DFT results

formula & symmetry & method & remark & magnetic moment [μB per formula unit] \\
\hline
NiMn2PN4 & Cm & DFT (r2SCAN) & - & 0.00 \\
Co4 Nb1 Ta1 & R-3m, rhombohedral & DFT (PBEsol) & doubtful & 0.42 \\
VPt3 & Pm-3m & r²SCAN+rVV10 & doubtful & 1.31 \\
Cu1 Ga1 Ge1 S4 & I-4, tetragonal & HSEsol & - & 0.00 \\
Ag3 Co1 Pd2 Sc3 Zn3 & Imm2, orthorhombic & HSE12s & another spin order may be lower & 1.50 \\
cuprous chloride & P-3, trigonal & DFT (r2SCAN) & - & 0.00 \\
gruzdevite (Cu6Hg3Sb4S12) & - & DFT (r2SCAN) & - & 0.00 \\
Y4PdAl & F-43m & DFT (r2SCAN) & - & 0.00 \\